{"compound": "trigonal Ac₃Ga₆O₁₄", "space_group": "P321", "method": "r2SCAN", "net spin moment with SOC [μB per formula unit]": 0.98}
{"compound": "trigonal CaNp₂O₉Rb₃", "space_group": "P3m1", "method": "r²SCAN+U", "net spin moment with SOC [μB per formula unit]": 0.94}
{"compound": "monoclinic O₉SnV₃", "space_group": "Cc", "method": "r²SCAN+U", "net spin moment with SOC [μB per formula unit]": 1.00}
{"compound": "monoclinic F₈K₂NaSn", "space_group": "P2/m", "method": "r2SCAN", "net spin moment with SOC [μB per formula unit]": 1.00}
{"compound": "tetragonal AuIn₄Y₅", "space_group": "P4/mmm", "method": "r2SCAN", "net spin moment with SOC [μB per formula unit]": 0.06}
{"compound": "orthorhombic AlNiTa", "space_group": "Imma", "method": "r2SCAN", "net spin moment with SOC [μB per formula unit]": 0.29}
{"compound": "rhombohedral Ac₆BiO₁₂", "space_group": "R3̄", "method": "r2SCAN", "net spin moment with SOC [μB per formula unit]": 0.86}
{"compound": "tetragonal Ni₁₂ScSn₃", "space_group": "P4/mmm", "method": "r2SCAN", "net spin moment with SOC [μB per formula unit]": 0.81}
{"compound": "orthorhombic BiY₂", "space_group": "Pnma", "method": "r²SCAN+rVV10", "net spin moment with SOC [μB per formula unit]": 1.10}
{"compound": "tetragonal Hf₄NbScSi₄", "space_group": "P4/m", "method": "r2SCAN", "net spin moment with SOC [μB per formula unit]": 0.41}
{"compound": "tetragonal AgO₁₂Pu₃Rb₄", "space_group": "I4/m", "method": "r²SCAN+U", "net spin moment with SOC [μB per formula unit]": 2.75}
{"compound": "monoclinic Br₇FTl₃", "space_group": "Cm", "method": "r²SCAN+rVV10", "net spin moment with SOC [μB per formula unit]": 0.90}
{"compound": "rhombohedral HfSc₂Zr", "space_group": "R3m", "method": "r2SCAN", "net spin moment with SOC [μB per formula unit]": 0.66}
{"compound": "RbTl2F8", "space_group": "C2/m", "method": "r2SCAN", "net spin moment with SOC [μB per formula unit]": 1.00}
{"compound": "monoclinic Au₂IrLa₄", "space_group": "C2/m", "method": "r2SCAN", "net spin moment with SOC [μB per formula unit]": 0.69}
{"compound": "La8Bi3As3", "space_group": "C2", "method": "r²SCAN+rVV10", "net spin moment with SOC [μB per formula unit]": 1.10}
{"compound": "monoclinic Na₅O₆W", "space_group": "C2/m", "method": "r2SCAN", "net spin moment with SOC [μB per formula unit]": 1.00}
{"compound": "orthorhombic NiPtZn", "space_group": "Amm2", "method": "r2SCAN", "net spin moment with SOC [μB per formula unit]": 0.26}
{"compound": "tetragonal Ba₂O₂Sb₃Sr₅", "space_group": "I4/mmm", "method": "r²SCAN+rVV10", "net spin moment with SOC [μB per formula unit]": 0.74}
{"compound": "trigonal CuO₆SbTe", "space_group": "P3̄1c", "method": "r2SCAN", "net spin moment with SOC [μB per formula unit]": 0.09}
{"compound": "tetragonal Ba₂IrO₄", "space_group": "I4₁/acd", "method": "r2SCAN", "net spin moment with SOC [μB per formula unit]": 0.63}
{"compound": "Rb2Y2BiO6", "space_group": "C2/m", "method": "r2SCAN", "net spin moment with SOC [μB per formula unit]": 1.00}
{"compound": "BaU2S5", "space_group": "P21/c", "method": "r2SCAN", "net spin moment with SOC [μB per formula unit]": 3.79}